First-principles data

| Formula | Symmetry | Case | Functional | Remark | Result |
|---|---|---|---|---|---|
| CrV3C2N2 | P-6m2 | - | DFT-r2SCAN | - | electronic DOS in a window of about ±0.2 eV centered on the Fermi energy 0.497 states/eV per atom; spin polarization near the Fermi level 19.97 %; maximum site-projected spin moment 0.927 μ_B |
| Sn2Pb3Si3 | Amm2 | +0.75% isotropic strain within the (001) plane | DFT-r2SCAN | doubtful: the k-mesh, or the interpolation on it, may be too coarse | electronic DOS in a window of about ±0.2 eV centered on the Fermi energy 0.122 states/eV per atom |
| ZrN | P-62m | - | DFT-PBEsol | - | electronic DOS in a window of about ±0.2 eV centered on the Fermi energy 0.701 states/eV per atom |
| HfScB4 | P6/mmm | - | DFT-r2SCAN | - | electronic DOS in a window of about ±0.2 eV centered on the Fermi energy 0.209 states/eV per atom; Drude ħω_p (rms average over x, y and z) 5.530 eV; basal-plane Drude plasma energy ħω_p 5.550 eV; c-axis Drude plasma frequency 5.489 eV; mean ρ_0 × λ over crystal directions 12.03 10⁻¹⁶ Ω m²; bulk resistivity × MFP, basal plane 11.68 10⁻¹⁶ Ω m² |
| ZrAuCu4 | F-43m | - | DFT-PBEsol | - | electronic DOS in a window of about ±0.2 eV centered on the Fermi energy 0.560 states/eV per atom |
| Zr3Ga | P63/mmc | - | DFT (LDA) | - | electronic DOS in a window of about ±0.2 eV centered on the Fermi energy 0.853 states/eV per atom |
| SnMoS4 | P2/m | - | SOGGA | - | electronic DOS in a window of about ±0.2 eV centered on the Fermi energy 0.413 states/eV per atom |
| Cu5Zn4Sn | P4/mmm | - | LDA (VWN) | - | electronic DOS in a window of about ±0.2 eV centered on the Fermi energy 0.278 states/eV per atom |
| Fe3In | Fm-3m | - | DFT-r2SCAN | - | electronic DOS in a window of about ±0.2 eV centered on the Fermi energy 0.912 states/eV per atom; average v_F 3.030 10⁵ m/s; spin polarization near the Fermi level -66.97 %; C11 78.64 GPa; C12 170.1 GPa; C44 29.94 GPa |
| TaSn2SSe5 | Cm | - | r2SCAN+D3(BJ) | - | electronic DOS in a window of about ±0.2 eV centered on the Fermi energy 0.192 states/eV per atom |
| Li7In | P-1 | - | DFT (LDA) | - | electronic DOS in a window of about ±0.2 eV centered on the Fermi energy 0.375 states/eV per atom; isotropic shear modulus μ (Hill approximation) 11.59 GPa; Young's modulus (Voigt–Reuss–Hill average) 29.75 GPa; ν (Hill average) 0.284; longitudinal wave velocity of the polycrystalline aggregate 4.456 km s⁻¹; polycrystalline transverse sound velocity 2.449 km s⁻¹ |
| Ga4P3N | Pm-3m | on the lattice of Ga4As3N | DFT-PBEsol | doubtful | electronic DOS in a window of about ±0.2 eV centered on the Fermi energy 0.524 states/eV per atom |
| Sr2CrWO6 | I4/m | - | DFT-PBEsol | - | electronic DOS in a window of about ±0.2 eV centered on the Fermi energy 0.148 states/eV per atom; spin polarization near the Fermi level -100 %; maximum site-projected spin moment 1.988 μ_B |
| Ti2CuAl4 | R3m | - | DFT-PBEsol | - | electronic DOS in a window of about ±0.2 eV centered on the Fermi energy 0.781 states/eV per atom |
| Zr2IrNi3Si4 | P-4m2 | +1% biaxial strain in the (001) plane, other dimensions held | rVV10 | - | electronic DOS in a window of about ±0.2 eV centered on the Fermi energy 0.414 states/eV per atom |
| ZrTaSi | I4/mmm | applied [001]–[100] shear of +4.5% | SG4 | - | electronic DOS in a window of about ±0.2 eV centered on the Fermi energy 0.505 states/eV per atom; E_strain 10.00 meV atom⁻¹; τ 3.997 GPa |
| CaLa2Zn | P4/mmm | -0.8% biaxial strain in the (100) plane | DFT-HSE06 | - | electronic DOS in a window of about ±0.2 eV centered on the Fermi energy 0.655 states/eV per atom; average v_F 3.248 10⁵ m/s; E_strain 0.618 meV atom⁻¹; mean in-plane stress σ_∥ (positive = tensile) -0.414 GPa |
| Nb2Co | - | (101)-oriented film, about 10 Å thick, with iron in place of the outermost cobalt | DFT-PBEsol | - | electronic DOS in a window of about ±0.2 eV centered on the Fermi energy 1.214 states/eV per atom |
| La2PtAu | P4/mmm | - | SCAN | doubtful | electronic DOS in a window of about ±0.2 eV centered on the Fermi energy 0.865 states/eV per atom; average v_F 4.713 10⁵ m/s |
| HfPd2Zn | P63/mmc | - | DFT-PBEsol | - | electronic DOS in a window of about ±0.2 eV centered on the Fermi energy 0.508 states/eV per atom; isotropic shear modulus μ (Hill approximation) 48.65 GPa; Young's modulus (Voigt–Reuss–Hill average) 132.9 GPa; C11 237.9 GPa; C12 138.5 GPa; C13 116.9 GPa |
| Sm2ZnGa | P4/mmm | - | PBEsol+SOC | - | electronic DOS in a window of about ±0.2 eV centered on the Fermi energy 4.137 states/eV per atom; maximum site-projected spin moment 5.438 μ_B; maximum magnitude of the site-projected orbital moment 1.671 μ_B |
| Ti2PtRhCu2Al2 | P-4m2 | - | DFT (LDA) | doubtful: the average over energy may be far from the value at the Fermi level itself, and can even change the other way | electronic DOS in a window of about ±0.2 eV centered on the Fermi energy 0.663 states/eV per atom |
| InGeTe2 | R-3m | -1.5% isotropic strain within the (0001) plane | DFT-HSE06 | - | electronic DOS in a window of about ±0.2 eV centered on the Fermi energy 0.343 states/eV per atom; average v_F 8.387 10⁵ m/s; mean in-plane stress σ_∥ (positive = tensile) -1.141 GPa |
| CaLiIn5 | P4/mmm | - | DFT-HSE06 | - | electronic DOS in a window of about ±0.2 eV centered on the Fermi energy 0.396 states/eV per atom |